Q: What does r²SCAN give for L12 LaSn3 (Pm-3m)?
A: The unit-cell volume is 110.6 Å³, the number of formula units Z is 1 and the volume per atom is 27.66 Å³.

Task: estimate the PBE+D3 result for orthorhombic GdNi (#63).
Answer: unit cell volume 156.7 Å³, number of formula units Z 4 and volume per atom 19.59 Å³

Task: estimate the r2SCAN+rVV10 result for orthorhombic Ag₃At₂Cl (#44).
Answer: volume of the unit cell (Z = 2) 344.5 Å³

Task: estimate the EAM (force field) result for cubic AlCu (#221).
Answer: volume of the unit cell 27.99 Å³ and number of atoms in the cell 2

Q: What does LDA give for rhombohedral GaMgInO₄ (#160)?
A: The cell volume V (hexagonal axes, Z = 3) is 238.4 Å³.

Q: What does LDA give for rhombohedral KScSSe (#160)?
A: The conventional cell volume (hexagonal axes) is 274.8 Å³ and the number of atoms in the cell is 12.

Q: What does r²SCAN give for tetragonal MgNiCu₂ (#123)?
A: The unit cell volume is 49.40 Å³ and the number of atoms in the cell is 4.

Task: estimate the r²SCAN result for monoclinic K₂MoO₃S (#12).
Answer: cell volume V (28 atoms) 571.8 Å³

Q: What does GGA-PBEsol give for NiSi (P4/mmm)?
A: The unit cell volume is 22.19 Å³ and the number of atoms in the cell is 2.

Q: What does r²SCAN give for cubic KPt₆₃ (#225)?
A: The volume of the unit cell (Z = 4) is 3942 Å³ and the volume per atom is 15.40 Å³.

Task: estimate the r²SCAN result for tetragonal ZrAu₂ (#139).
Answer: cell volume 112.5 Å³ and number of formula units Z 2

Q: What does r2SCAN+rVV10 give for FeCo7 (Fm-3m)?
A: The unit cell volume is 346.9 Å³ and the number of atoms in the cell is 32.